Computed values

Compound & Space group & System & Theory & Remark & Result \\
\hline
IrCo2RuSi4 & Pmmm & at 5 GPa & PBEsol & - & average DOS within approximately ±0.2 eV of the Fermi level 0.536 states/eV per atom \\
PaIr$_3$(100) (Pm$\bar{3}$m) covered by Mo$_2$N(001) (I4$_1$/amd) & - & - & r2SCAN+rVV10 & - & interface separation energy 4.76 J m⁻²; shortest interatomic distance across the interface 2.32 angstrom; Φ(Mo$_2$N) − Φ(PaIr$_3$) -1.33 eV \\
CoNi$_3$SiGe & No. 156 & at 9 GPa & WC & - & calculated E$_{gap}$ 0.00 eV \\
Cu$_2$Al & No. 63 & - & r2SCAN & - & DOS at E$_F$ 0.26 per eV per atom \\
Au–In$_2$AsP(110) interface & - & - & r2SCAN with HSE06 band edges & this method failed a lab check: a barrier's change between two contacts on one III–V crystal; this method failed a lab check: a barrier's change between two nitrides or other such compounds on Si or Ge & n-type barrier height 0.132 eV; p-type barrier height 0.619 eV \\
ScAlN2 & Pmc21 & C on N's site, site 2a at 0 0.18 0.56 & r2SCAN with HSE06 band edges & - & E(+1/0) - E$_{VBM}$ 0.94 eV; E$_{CBM}$ - E(+1/0) 3.28 eV; E(0/-1) - E$_{VBM}$ 1.65 eV; E$_{CBM}$ - E(0/-1) 2.57 eV \\
KInZrCl6 & P-31c & - & r2SCAN+rVV10 & - & average QTAIM atomic volume of K 21.8 Å^3; average QTAIM atomic volume of In 31.9 Å^3; average QTAIM atomic volume of Zr 11.7 Å^3; average QTAIM atomic volume of Cl 34.3 Å^3 \\
Y$_4$OsBr$_4$ & No. 15 & - & r2SCAN + spin-orbit coupling & - & energy separation of the spin-split valence bands 0.00 meV; α (VB spin splitting) 0.00 eV Å; spin-orbit-induced spin splitting in the conduction band 0.00 meV; CB spin-splitting coefficient α 0.00 eV Å \\
La$_3$Pt$_2$Ga$_9$ & No. 71 & - & r2SCAN & - & plasma energy 3.45 eV; RMS Fermi velocity 5.26 ×10⁵ m/s; ρλ 23.0 ×10⁻¹⁶ Ω m²; ħω_p,min 2.55 eV; largest principal value of ω$_p$ 3.94 eV; product of resistivity and electron mean free path along the most favourable axis 18.1 ×10⁻¹⁶ Ω m² \\
Mg$_2$SnO$_4$ & No. 55 & absolute temperature 300 K & r2SCAN & - & lattice contribution to the thermal conductivity 10 W/mK; κ$_L$ (isotopically pure) 11 W/mK; lattice thermal conductivity κ$_L$ for 100 nm grains 7.2 W/mK; thermal diffusivity of the lattice 3.7 mm²/s; C$_V$ per unit volume 2.80 MJ/(m³ K); heat-capacity-weighted phonon–phonon linewidth in per cent of frequency 2.0 \\
HgZn$_5$Te$_6$ & No. 115 & neutral tellurium vacancy (V$_\text{Te}$) (site 2 of 3), 24-atom supercell, elemental reference states & SevenNet-0 (machine-learned potential) & - & E$_{form}$ 2.28 eV \\
Zn$_2$TeS & No. 8 & - & r2SCAN & - & energy above the convex hull 50 meV/atom; E$_{coh}$ per atom 2.77 eV atom⁻¹; crystallographic density D$_x$ 5.08 g/cm^3; formation energy per atom including spin-orbit coupling -0.720 eV atom⁻¹ \\
MgFeVO4 & Imma & start: HSE06 & spin-polarised G0W0 from HSE06 (with r2SCAN+U's spin-orbit coupling added) & - & G0W0(HSE06) quasiparticle gap including SOC 2.44 eV; energy separation between spin-up and spin-down conduction band minima from one-shot GW on HSE06 with spin-orbit interaction 1.20 eV; E(lowest empty d) − E$_{CBM}$ (G₀W₀/HSE06 + SOC) 0.00 eV \\
Dy4CoCd & F-43m & - & r2SCAN & - & interband contribution to ε$_2$ at 3 eV 12; interband contribution to ε$_2$ at 5 eV 4.9 \\
amorphous Y2O3 & - & S on O's site, mean over sites, Fermi level at the valence band's top, against orthorhombic S8 and O2 molecules & r2SCAN & the same calculation in HSE06 failed its lab check; a learned potential made the glass & formation energy in charge state +2 0.82 eV; formation energy in charge state +1 2.26 eV; formation energy in charge state 0 2.65 eV; formation energy in charge state -1 6.63 eV \\
C$_{12}$H$_{17}$KO & No. 4 & - & r2SCAN+rVV10 & - & effective mass of holes in the b direction 3.2 m_e; effective mass of holes normal to the (100) plane 22 m_e \\
AgIn$_2$SnBi & No. 156 & - & r2SCAN & - & softest optical mode frequency at q = 0 (negative if unstable) 53.62 1/cm \\
Y$_2$ScN$_3$ & No. 164 & electrons & HSE06 + spin-orbit coupling & - & peak thermoelectric power factor per relaxation time at 300 K 9.6 ×10¹⁰ W/(m K² s); peak thermoelectric power factor per relaxation time at 600 K 26 ×10¹⁰ W/(m K² s); peak thermoelectric power factor per relaxation time at 900 K 47 ×10¹⁰ W/(m K² s) \\
CuZnGaSe3 & Cm & - & r2SCAN & - & vibrational free energy at 50 K 28 meV/atom; vibrational free energy at 100 K 23 meV/atom; vibrational free energy at 200 K 2 meV/atom; vibrational free energy at 298 K -31 meV/atom; vibrational free energy at 600 K -174 meV/atom; vibrational free energy at 1000 K -423 meV/atom \\
SrNb2V2O11 & Cm & O 1s core level, reference: IrO2, in space group 136 & r2SCAN & - & electron binding energy with the valence band edge E$_v$ taken as zero 527.84 eV; binding energy shift ΔE$_B$ -2.16 eV; initial-state shift -3.34 eV; final-state contribution to the core-level shift 1.18 eV \\
YHf$_4$Ru$_5$ & No. 123 & - & r2SCAN & - & volume-specific absorption cross-section σ$_{abs}$/V of a small sphere in H₂O (400–700 nm) 12 μm²/μm³; volume-specific absorption cross-section σ$_{abs}$/V of a small sphere in H₂O (700–1350 nm) 4.4 μm²/μm³ \\
V$_5$Ni$_4$Pt & No. 123 & - & r2SCAN & - & plasma energy 3.93 eV; RMS Fermi velocity 3.06 ×10⁵ m/s; ρλ 10.8 ×10⁻¹⁶ Ω m²; ħω_p,min 3.77 eV; largest principal value of ω$_p$ 4.21 eV; product of resistivity and electron mean free path along the most favourable axis 9.71 ×10⁻¹⁶ Ω m² \\
Pt$_3$AlB & No. 167 & - & r2SCAN & - & abs(C$_Q$) for B 1.18 MHz; highest ν$_{NQR}$(B) 0.588 MHz \\
NbRuRhSn & I-4m2 & 119Sn Mössbauer spectrum & r2SCAN & - & Sn isomer shift relative to CaSnO$_3$ or SnO$_2$ 1.31 mm/s; tin quadrupole splitting Δ -0.42 mm/s; electric field gradient (EFG) V$_{zz}$ at tin nuclei 5.06 ×10²¹ V/m²; electric field gradient asymmetry η at the tin nucleus 0.00 \\
CsCu$_2$NiCl$_8$ & No. 147 & - & r2SCAN+U+rVV10 & - & Cu local moment 0.64 μ_B; Ni local moment -1.56 μ_B \\
Lu$_2$(CN$_2$)$_3$ & No. 155 & - & DD-RSH-CAM with spin-orbit coupling & - & calculated DD-RSH-CAM minimum direct gap minus fundamental gap 0.08 eV \\
amorphous Al$_{0.6}$La$_{0.4}$O$_{1.5}$ on GaN & - & - & r2SCAN with hybrid band edges & a learned potential made the glass & valence band offset (barrier for holes) 0.948 eV \\
TaMo & Cmmm & - & r2SCAN & metallic, and in good metals electrons carry most of the heat & K/G 3.00; longitudinal sound velocity 4.96 km s⁻¹; v$_t$ 2.38 km s⁻¹; average sound velocity 2.68 km s⁻¹; Debye temperature (Θ$_D$) 312 K; amorphous limit of the lattice thermal conductivity 0.83 W/mK \\
Ca$_2$SnO$_4$(010) (Pbam) covered by Sb(0001) (R$\bar{3}$m) & - & - & r2SCAN+rVV10 & - & shortest interatomic distance across the interface 2.13 angstrom; potential step due to the interface dipole 1.70 eV \\
Ag$_2$GeS$_3$ & No. 9 & electrons & r2SCAN + spin-orbit coupling & The undoped crystal's own electrons and holes change the coefficient by 10 μV/K or more up to 10¹⁸ per cm³ at 900 K, and the second set's often at heavier doping and lower temperature too. Those values hang on the gap, and on giving electrons and holes the same relaxation time. r2SCAN usually makes a gap too narrow. HSE06 gives these bands a gap of 1.54 eV & thermoelectric power at 600 K and a carrier density of 1e+18 cm⁻³ -364 uV/K; thermoelectric power at 600 K and a carrier density of 1e+19 cm⁻³ -181 uV/K; thermoelectric power at 600 K and a carrier density of 1e+20 cm⁻³ -62 uV/K \\
ErCuS$_2$ & No. 62 & - & r2SCAN & - & electron band mass 0.78 m_e \\
CaGeSi & No. 10 & - & r2SCAN & - & Ge 4s PDOS per atom integrated over occupied states 1.5; germanium 4s band centre (filled states only, Fermi level at zero) -9.07 eV; Ge 4p PDOS per atom integrated over occupied states 3.2; germanium 4p band centre (filled states only, Fermi level at zero) -3.35 eV; Si 3p PDOS per atom integrated over occupied states 3.1; silicon 3p band centre (filled states only, Fermi level at zero) -3.40 eV \\